DFT results

Task: estimate the DFT (PBE) result for orthorhombic MgCrO4 in Cmcm, no. 63.
Answer: total spin moment per formula unit 0.00 μB

Q: What does LDA (VWN) give for rhombohedral PtCo3GeS2 in R-3m, no. 166 (remark: another spin order may be lower)?
A: The total spin moment per formula unit is 1.89 μB.

Task: estimate the DFT (r2SCAN) result for rhombohedral Co3TeO6 in R3, no. 146 (remark: not the ground state).
Answer: total spin moment per formula unit 9.0 μB

Q: What does DFT (r2SCAN) give for cubic Ac2AlSn in Fm-3m, no. 225?
A: The total spin moment per formula unit is 0.00 μB.

Task: estimate the DFT (PBEsol) result for Nb3CrZn2C in Fd-3m.
Answer: total spin moment per formula unit 1.64 μB

Task: estimate the DFT (PBE) result for D03 Mn3Ge (remark: doubtful; another spin order may be lower).
Answer: total spin moment per formula unit 1.01 μB

Task: estimate the DFT (LDA) result for tetragonal Ti3RhMnCo in I4/mmm, no. 139.
Answer: total spin moment per formula unit 0.00 μB

Task: estimate the DFT (r2SCAN) result for monoclinic Hg3Te2I2 in C2, no. 5.
Answer: total spin moment per formula unit 0.00 μB

Q: What does DFT (r2SCAN) give for orthorhombic GdThAu2 in Pmn21, no. 31?
A: The total spin moment per formula unit is 0.00 μB.

Task: estimate the DFT (PBEsol) result for cubic MoMn3S4 in P-43m, no. 215 (remark: doubtful; another spin order may be lower).
Answer: total spin moment per formula unit 9.00 μB

Task: estimate the r²SCANh result for In2Si2O7 in P21/c.
Answer: total spin moment per formula unit 0.00 μB

Task: estimate the DFT (r2SCAN) result for triclinic AgAuF5 in P-1, no. 2.
Answer: total spin moment per formula unit 0.00 μB

Q: What does DFT (r2SCAN) give for tetragonal Pr2BiVO8 in I-4m2, no. 119 (remark: 4f moments left out)?
A: The total spin moment per formula unit is 0.00 μB.

Q: What does DFT (LDA) give for trigonal Hf12Ti9Mo4Sn15 in P-31m, no. 162?
A: The total spin moment per formula unit is 0.00 μB.

Task: estimate the r²SCAN+rVV10 result for orthorhombic RbFeOBr2 in Pbcm, no. 57.
Answer: total spin moment per formula unit 0.00 μB

Q: What does HSEsol give for zincblende ZnS?
A: The total spin moment per formula unit is 0.00 μB.